Simulation summary

| Formula | Space group | System | Functional | Remark | Result |
|---|---|---|---|---|---|
| amorphous Na2Si2O5 | - | Ti on Si's site, mean over sites | hybrid DFT (HSE06) | this method failed its lab check; a learned potential made the glass; HSE06 spreads holes too much in silica; often metastable | double acceptor level (−/2−) above E_v 5.59 eV; double acceptor level (−/2−) below E_c -0.37 eV |
| ordered ZnTe0.75Se0.25 | P-43m, no. 215 | Te(i) defect | hybrid DFT (HSE06) | - | double donor level (2+/+) above E_v 0.07 eV; double donor level (2+/+) below E_c 2.01 eV |
| Pb2B2O5 | P1, no. 1 | H(i) defect | hybrid DFT (HSE06) | - | transition level (+/−) above E_v 2.97 eV; transition level (+/−) below E_c 0.79 eV |
| LaAlO3 | Cmcm | O vacancy, site 8f at 0 0.31 0.09 | r2SCAN with HSE06 band edges | - | double donor level (2+/+) above E_v 2.69 eV; double donor level (2+/+) below E_c 3.39 eV; donor level (+/0) above E_v 3.81 eV; donor level (+/0) below E_c 2.27 eV; acceptor level (0/−) above E_v 5.68 eV; acceptor level (0/−) below E_c 0.40 eV |
| MgAl2TiO6 | R3, no. 146 | Al(Ti) defect | hybrid DFT (HSE06) | - | acceptor level (0/−) above E_v 0.79 eV; acceptor level (0/−) below E_c 4.45 eV |
| 4H-SiC | - | As(Si)-F(i) | DFT (r2SCAN) | - | transition level (2+/0) above E_v 0.06 eV |
| Cu2MgSiTeSe3 | Cm | interstitial H | hybrid DFT (HSE06) | - | transition level (+/−) above E_v 0.64 eV; transition level (+/−) below E_c 1.14 eV |
| cubic ScN | - | Fe(Sc) defect | r2SCAN with HSE06 band edges | - | double donor level (2+/+) above E_v 0.05 eV; double donor level (2+/+) below E_c 0.87 eV; donor level (+/0) above E_v 0.12 eV; donor level (+/0) below E_c 0.80 eV |
| Ga2TeS2 | I41md, no. 109 | Te(i) defect | r2SCAN+rVV10 with HSE06 band edges | further charges may be stable | transition level (2+/0) above E_v 0.47 eV; transition level (2+/0) below E_c 2.54 eV; acceptor level (0/−) above E_v 2.67 eV; acceptor level (0/−) below E_c 0.34 eV; double acceptor level (−/2−) above E_v 2.72 eV; double acceptor level (−/2−) below E_c 0.30 eV |
| diamond cubic Si | Fd-3m | interstitial C next to interstitial N | DFT (r2SCAN) | - | acceptor level (0/−) above E_v 0.61 eV |
| Sr3ScP3 | P21/c, no. 14 | Sr(i) defect | r2SCAN+rVV10 with HSE06 band edges | further charges may be stable | double donor level (2+/+) above E_v 1.73 eV; double donor level (2+/+) below E_c 0.62 eV |
| corundum (Al2O3) | - | Si(Al)-O(i) | hybrid DFT (HSE06) | - | double donor level (2+/+) above E_v 0.74 eV; double donor level (2+/+) below E_c 7.36 eV; transition level (+/−) above E_v 3.92 eV; transition level (+/−) below E_c 4.18 eV; transition level (−/3−) above E_v 7.34 eV; transition level (−/3−) below E_c 0.76 eV |
| Cu2HfSe3 | C2/m, no. 12 | Cu(i) defect | r2SCAN with HSE06 band edges | - | donor level (+/0) above E_v 1.21 eV; donor level (+/0) below E_c 0.06 eV |
| Sr2CuGaO3S | P4/nmm, no. 129 | v(S) defect | DD-RSH-CAM | further charges may be stable | double donor level (2+/+) above E_v 1.20 eV; double donor level (2+/+) below E_c 1.89 eV; donor level (+/0) above E_v 1.24 eV; donor level (+/0) below E_c 1.85 eV |
| Sr3GeO5 | P4/ncc, no. 130 | N(O) defect, 16g (0.16, 0.58, 0.4) | hybrid DFT (HSE06) | - | donor level (+/0) above E_v 0.47 eV; donor level (+/0) below E_c 4.15 eV; acceptor level (0/−) above E_v 1.42 eV; acceptor level (0/−) below E_c 3.21 eV |
| CsAgCl2 | Cmcm, no. 63 | H(i) defect | hybrid DFT (HSE06) | - | transition level (+/−) above E_v 2.12 eV; transition level (+/−) below E_c 1.67 eV |